Simulation summary

PET-OMAD-S (machine-learned potential) run on HfZr5GaSb2 [Amm2] finished: volume of the conventional unit cell = 382.2 Å³, number of atoms in the cell = 18
PET-OMAD-S+D3(BJ) (machine-learned potential) run on InTe [No. 194] finished: cell volume V (Z = 4) = 263.2 Å³, volume per atom = 32.90 Å³
WC run on SrMn4O8 [R-3m] finished: conventional cell volume (hexagonal axes) = 484.5 Å³, number of formula units Z = 3
r2SCAN+U run on Li3Mn2(CO3)3F [No. 9] finished: conventional cell volume = 720.7 Å³, number of atoms in the cell = 72, volume per atom = 10.01 Å³
r²SCAN run on As2O5 [Pnna] finished: unit cell volume (56 atoms) = 779.5 Å³, volume per atom = 13.92 Å³
GGA-PBEsol run on PdCoNi4 [No. 47] finished: cell volume V = 66.96 Å³, number of atoms in the cell = 6
r²SCAN run on Zr3Nb2MnGe3 [No. 71] finished: volume of the unit cell (36 atoms) = 655.9 Å³, volume per atom = 18.22 Å³
SevenNet-0 (machine-learned potential) run on HfGeO4 [No. 12] finished: conventional cell volume (Z = 4) = 314.5 Å³
r²SCAN run on Sr2B [No. 139] finished: cell volume = 932.6 Å³, number of atoms in the cell = 24, volume per atom = 38.86 Å³
r2SCAN+rVV10 run on Hg3Cd8OsSe12 [P1] finished: conventional cell volume (24 atoms) = 671.8 Å³, volume per atom = 27.99 Å³
r²SCAN run on MgTiRhTl [F-43m] finished: unit cell volume = 271.8 Å³, number of atoms in the cell = 16
rev-vdW-DF2 run on WSnS4 [Pmn21] finished: volume of the unit cell = 258.1 Å³, number of formula units Z = 2
PET-OMat-S (machine-learned potential) run on GaAl2Sb3 [No. 156] finished: unit-cell volume (6 atoms) = 181.0 Å³
r²SCAN run on Ba2PtGa [No. 160] finished: unit cell volume (hexagonal axes, Z = 3) = 464.3 Å³
r²SCAN run on RbAgO2 [No. 47] finished: volume of the unit cell = 69.24 Å³, number of formula units Z = 1, volume per atom = 17.31 Å³
r2SCAN+SOC run on MgMo5Se8 [No. 216] finished: volume of the unit cell (56 atoms) = 1208 Å³
SevenNet-0 (machine-learned potential) run on TaMnNiAl [No. 216] finished: cell volume (Z = 4) = 215.7 Å³
CHGNet 0.3.0 (machine-learned potential) run on Co4B3 [No. 15] finished: unit cell volume (28 atoms) = 233.5 Å³
GGA-PBEsol run on CdHgS2 [R3m] finished: unit cell volume (hexagonal axes) = 301.2 Å³, number of formula units Z = 3, volume per atom = 25.10 Å³
HSE06 run on Mn3FeSn2F12 [No. 5] finished: unit-cell volume (Z = 2) = 550.1 Å³, volume per atom = 15.28 Å³
r2SCAN+rVV10 run on PbF3 [No. 132] finished: conventional cell volume (16 atoms) = 249.4 Å³
r²SCAN run on LiRh2Ge [No. 225] finished: volume of the unit cell = 201.3 Å³, number of atoms in the cell = 16
r2SCAN+D3(BJ) run on In2O2ClBr [Pmm2] finished: cell volume (6 atoms) = 122.7 Å³
GGA-PBEsol run on BaSrNiAsO6 [No. 216] finished: volume of the unit cell (40 atoms) = 462.9 Å³, volume per atom = 11.57 Å³